Calculated properties

Compound; Symmetry; Method; Result
hexagonal Cd₂Y; P6/mmm, no. 191; r²SCAN; "basal-plane resistivity scaling figure of merit (ρ_0λ) 14.88 10⁻¹⁶ Ω m²; c-axis resistivity–mean free path product 7.894 10⁻¹⁶ Ω m²"
hexagonal Sc₁₀Sb₃Te₃; P6̄2m, no. 189; r²SCAN; "Sc–Te nearest-neighbor distance 2.86 Å; Sc–Sb nearest-neighbor distance 2.87 Å; first-neighbor distance r(Sc–Sc) 2.90 Å"
monoclinic Fe₂Rb₈O₇; P2₁/c, no. 14; r2SCAN+U; incompressibility 37 GPa
Cs2MnF5; P4/mmm; r2SCAN+U; "magnitude of e²qQ/h at the Mn site 43.8 MHz; position of the highest-frequency peak in the manganese NQR spectrum 13.1 MHz"